Simulation summary

EuHg3(0001) (#194), film thickness 7.6 Å / GGA-PBEsol (remark: not the ground state; doubtful) / density of states within about 0.2 eV of the Fermi level: 1.051 states/eV per atom
Si (Pm-3m) / AM05 / density of states within about 0.2 eV of the Fermi level: 0.416 states/eV per atom / mean Fermi velocity: 13.37 10⁵ m/s
MoAu5 (#189) / vdW-DF-cx / density of states within about 0.2 eV of the Fermi level: 0.505 states/eV per atom / spin polarisation near the Fermi level: 11.23 % / largest spin moment on one atom: 0.765 μB
CaY3Zr2N6 (C2/m), (100) surface, 7.1 Å film / HSE12s / density of states within about 0.2 eV of the Fermi level: 0.151 states/eV per atom
W4MoN5 (#187) / DFT-LDA / density of states within about 0.2 eV of the Fermi level: 0.540 states/eV per atom
URhGa5 (#123), +0.8% uniaxial deformation along [100] / GGA-PBEsol / density of states within about 0.2 eV of the Fermi level: 0.628 states/eV per atom / energy relative to the unstrained cell: 0.703 meV/atom / uniaxial stress, positive in tension: 1.585 GPa
CaPt3P (P4mm) / r2SCAN meta-GGA / density of states within about 0.2 eV of the Fermi level: 0.470 states/eV per atom / Drude plasma energy (mean over directions): 4.967 eV / Drude plasma energy (in the basal plane): 4.262 eV / Drude plasma energy (along c): 6.139 eV / resistivity times mean free path, ρλ (mean over directions): 12.63 10⁻¹⁶ Ω m² / resistivity times mean free path, ρλ (in the basal plane): 16.17 10⁻¹⁶ Ω m²
Au3BiS4 (#121) / mBEEF / density of states within about 0.2 eV of the Fermi level: 0.636 states/eV per atom
Hf3TiRh2 (#99) / DFT-LDA / density of states within about 0.2 eV of the Fermi level: 0.722 states/eV per atom
IrPdCuGa (#216), -1% equibiaxial strain in (001) / HSEsol+SOC / density of states within about 0.2 eV of the Fermi level: 0.241 states/eV per atom / mean Fermi velocity: 7.463 10⁵ m/s / energy relative to the unstrained cell: 1.705 meV/atom / mean in-plane stress, positive in tension: -2.098 GPa
α-tin, -0.8% uniaxial deformation along [001] / GGA-PBEsol / density of states within about 0.2 eV of the Fermi level: 0.069 states/eV per atom / energy relative to the unstrained cell: 0.334 meV/atom / uniaxial stress, positive in tension: -0.307 GPa
Ir2Rh(001) (#141), film thickness 17.2 Å / optB88-vdW / density of states within about 0.2 eV of the Fermi level: 1.079 states/eV per atom